* CoNi2Ge6 [P-3m1]: SevenNet-0 (machine-learned potential) (remark: without LO-TO splitting) top zone-centre optical mode 236 cm-1
* S8O [Cm]: r²SCAN+D4 calculated band gap Eg 2.54 eV
* NaPd2Zn3 [P6/mmm]: PBE calculated density 6.72 g/cm3, energy relative to competing phases 10 meV atom⁻¹, atomisation energy per atom 2.36 eV/atom, DOS at the Fermi level 0.23 per eV per atom
* HgTaO3 [R-3]: r²SCAN+U calculated band gap Eg 3.21 eV